Task: estimate the r2SCAN with HSE06 band edges result for an Al substitutional on Zn in LiZn(CO$_{3}$)(OH) (Pmn2$_{1}$, orthorhombic) (remark: further charges may be stable).
Answer: photoluminescence linewidth at room temperature for recombination of a valence-band hole with the defect in charge state 0 1.24 eV

Q: What does r2SCAN+rVV10 with HSE06 band edges give for a F substitutional on Se in ordered MoSe$_{1.5}$S$_{0.5}$ (P3m1, trigonal) (site 1a at 0 0 0.62)?
A: The photoluminescence linewidth at room temperature for recombination of a valence-band hole with the defect in charge state 0 is 0.33 eV.

Q: What does r2SCAN with HSE06 band edges give for H at an interstitial site in Ba$_{2}$AlNbO$_{6}$ (barium aluminum niobate) (Fm-3m, cubic) (remark: further charges may be stable)?
A: The photoluminescence linewidth at room temperature for recombination of a valence-band hole with the defect in charge state 0 is 0.66 eV.

Task: estimate the HSE result for Mg on Ga's site in ScGa7N8 (Cm) (site 4b at 0.25 0.25 0.5) (remark: further charges may be stable).
Answer: photoluminescence linewidth at room temperature for recombination of a conduction-band electron with the defect in charge state 0 0.46 eV

Q: What does r2SCAN with HSE06 band edges give for N on O's site in Li2O (Pnma)?
A: The photoluminescence linewidth at room temperature for recombination of a conduction-band electron with the defect in charge state 0 is 0.76 eV.

Task: estimate the r2SCAN+rVV10 with HSE06 band edges result for a Ni substitutional on In in Ba$_{4}$In$_{2}$Te$_{2}$Se$_{5}$ (P4/mbm, tetragonal).
Answer: photoluminescence linewidth at room temperature for recombination of a conduction-band electron with the defect in charge state 0 0.35 eV

Q: What does r2SCAN with HSE06 band edges give for N on O's site in double perovskite Ba2MgWO6 (Fm-3m)?
A: The photoluminescence linewidth at room temperature for recombination of a conduction-band electron with the defect in charge state 0 is 0.73 eV.

Task: estimate the r2SCAN+rVV10 with HSE06 band edges result for a P substitutional on Si in orthorhombic silicon diselenide (Ibam, orthorhombic).
Answer: photoluminescence linewidth at room temperature for recombination of a conduction-band electron with the defect in charge state +1 0.35 eV

Task: estimate the r2SCAN with HSE06 band edges result for a N substitutional on O in double perovskite barium yttrium tantalate (Fm-3m, cubic) (remark: further charges may be stable; The perfect crystal gains by a distortion that a defect or a carrier set off in another calculation, so it is probably unstable at 0 K, and these numbers are for the undistorted form).
Answer: photoluminescence linewidth at room temperature for recombination of a conduction-band electron with the defect in charge state 0 0.68 eV

Task: estimate the r2SCAN with HSE06 band edges result for H at an interstitial site in Rb$_{2}$Na$_{3}$ReO$_{6}$ (C2/m, monoclinic) (remark: further charges may be stable).
Answer: photoluminescence linewidth at room temperature for recombination of a valence-band hole with the defect in charge state 0 0.68 eV

Q: What does r2SCAN with HSE06 band edges give for an O vacancy defect in rhombohedral lanthanum oxyfluoride (remark: further charges may be stable)?
A: The photoluminescence linewidth at room temperature for recombination of a valence-band hole with the defect in charge state +1 is 0.63 eV.

Q: What does r2SCAN with HSE06 band edges give for a Cl substitutional on O in RTP (rubidium titanyl phosphate) (site 4a at 0.22 0.55 0.68)?
A: The photoluminescence linewidth at room temperature for recombination of a valence-band hole with the defect in charge state 0 is 0.69 eV.

Task: estimate the r2SCAN with HSE06 band edges result for a vanadium substitutional on Li in Na$_{2}$Li(NH$_{2}$)$_{3}$ (P4$_{2}$/m, tetragonal) (remark: further charges may be stable).
Answer: photoluminescence linewidth at room temperature for recombination of a valence-band hole with the defect in charge state +1 0.73 eV

Q: What does r2SCAN with HSE06 band edges give for a Li substitutional on Sr in SrCa$_{2}$O$_{3}$ (P-3m1, trigonal) (remark: further charges may be stable)?
A: The photoluminescence linewidth at room temperature for recombination of a conduction-band electron with the defect in charge state 0 is 0.59 eV.

Task: estimate the r2SCAN with HSE06 band edges result for a Mg substitutional on Lu in X1-LSO (site 4e at 0.03 0.12 0.23) (remark: further charges may be stable).
Answer: photoluminescence linewidth at room temperature for recombination of a conduction-band electron with the defect in charge state 0 0.74 eV

Task: estimate the r2SCAN+rVV10 with HSE06 band edges result for a Se vacancy defect in Ba$_{2}$OSe (Pmn2$_{1}$, orthorhombic) (remark: further charges may be stable).
Answer: photoluminescence linewidth at room temperature for recombination of a valence-band hole with the defect in charge state +1 0.42 eV

Task: estimate the r2SCAN with HSE06 band edges result for an O vacancy defect in delafossite AgScO$_{2}$ (remark: further charges may be stable).
Answer: photoluminescence linewidth at room temperature for recombination of a conduction-band electron with the defect in charge state +1 0.39 eV

Task: estimate the r2SCAN with HSE06 band edges result for a W substitutional on Ta in hexagonal perovskite Ba$_{5}$Ta$_{4}$O$_{15}$ (site 2c at 0 0 0.31) (remark: further charges may be stable).
Answer: photoluminescence linewidth at room temperature for recombination of a valence-band hole with the defect in charge state 0 0.67 eV

Q: What does r2SCAN with HSE06 band edges give for an O interstitial in TeO$_{3}$ (tellurium trioxide) (R-3c, rhombohedral)?
A: The photoluminescence linewidth at room temperature for recombination of a conduction-band electron with the defect in charge state +2 is 0.63 eV.

Task: estimate the DD-RSH-CAM result for a Nb-on-Mg antisite defect in columbite magnesium niobate.
Answer: photoluminescence linewidth at room temperature for recombination of a valence-band hole with the defect in charge state +2 0.73 eV

Q: What does r2SCAN+rVV10 with HSE06 band edges give for a Cr substitutional on In in In$_{2}$Se$_{3}$ (indium(III) selenide) (Imm2, orthorhombic)?
A: The photoluminescence linewidth at room temperature for recombination of a valence-band hole with the defect in charge state -1 is 0.24 eV.

Task: estimate the r2SCAN with HSE06 band edges result for a N substitutional on O in huntite-type neodymium gallium borate (site 9e at 0.59 0 0.5) (remark: further charges may be stable).
Answer: photoluminescence linewidth at room temperature for recombination of a conduction-band electron with the defect in charge state 0 0.83 eV

Q: What does r2SCAN with HSE06 band edges give for H at an interstitial site in Sc$_{6}$WO$_{12}$ (R-3, rhombohedral)?
A: The photoluminescence linewidth at room temperature for recombination of a valence-band hole with the defect in charge state 0 is 0.68 eV.

Q: What does r2SCAN with HSE06 band edges give for N at an interstitial site in c-silicon?
A: The photoluminescence linewidth at room temperature for recombination of a conduction-band electron with the defect in charge state +1 is 0.29 eV.

Q: What does r2SCAN with HSE06 band edges give for a B substitutional on Si in SrCaSi (Pnma, orthorhombic) (remark: further charges may be stable)?
A: The photoluminescence linewidth at room temperature for recombination of a valence-band hole with the defect in charge state -1 is 0.22 eV.

Task: estimate the r2SCAN+rVV10 with HSE06 band edges result for a vanadium substitutional on Ag in CsAgCl$_{2}$ (Cmcm, orthorhombic) (remark: further charges may be stable).
Answer: photoluminescence linewidth at room temperature for recombination of a conduction-band electron with the defect in charge state +2 0.51 eV

Q: What does r2SCAN with HSE06 band edges give for Co on Mg's site in Mg3BiN (Pm-3m)?
A: The photoluminescence linewidth at room temperature for recombination of a valence-band hole with the defect in charge state -1 is 0.31 eV.

Q: What does r2SCAN+rVV10 with HSE06 band edges give for P on Si's site in Ag2ZnSiTe4 (I-4)?
A: The photoluminescence linewidth at room temperature for recombination of a conduction-band electron with the defect in charge state +1 is 0.22 eV.

Task: estimate the r2SCAN with HSE06 band edges result for a Sb substitutional on Ge in Li$_{2}$SrGeS$_{4}$ (I-42m, tetragonal).
Answer: photoluminescence linewidth at room temperature for recombination of a valence-band hole with the defect in charge state 0 0.47 eV

Task: estimate the DD-RSH-CAM result for an Al substitutional on Ge in α-quartz germanium dioxide (P3$_{1}$21, trigonal).
Answer: photoluminescence linewidth at room temperature for recombination of a conduction-band electron with the defect in charge state 0 0.87 eV

Q: What does r2SCAN with HSE06 band edges give for a Cr substitutional on Al in α-alumina (remark: further charges may be stable)?
A: The photoluminescence linewidth at room temperature for recombination of a conduction-band electron with the defect in charge state +1 is 0.77 eV.

Task: estimate the r2SCAN with HSE06 band edges result for a Be interstitial in Na$_{2}$BeB$_{2}$O$_{5}$ (C2/c, monoclinic).
Answer: photoluminescence linewidth at room temperature for recombination of a valence-band hole with the defect in charge state -1 0.93 eV